Computed values

ZnSiPSb (space group Cc), +1.5% equibiaxial strain in (001); PBEsol; volume 22.8 Å^3/atom
ordered Ba₀.₅Sr₀.₅Mg₂ (space group F4̄3m); MS0; volume 32.9 Å^3/atom
Sr2NaLaIr (space group P4/mmm); PET-MAD-S 1.6 (machine-learned potential); volume 39.4 Å^3/atom
Ba-Sr-Ni-Sn compound BaSrNi₂Sn₂ (space group Cm), (1+1) SL; r2SCAN; volume 26.5 Å^3/atom
TaMoVCrC₂ (space group P4mm); LAK; volume 11.8 Å^3/atom
Cs2KFeF6 (space group Fm-3m); r2SCAN; volume 18.5 Å^3/atom
V-Ir-Pt compound V₅Ir₄Pt (space group P4/mmm); PBEsol; volume 13.5 Å^3/atom
KTiIO₆ (space group P312); r2SCAN+rVV10; volume 14.9 Å^3/atom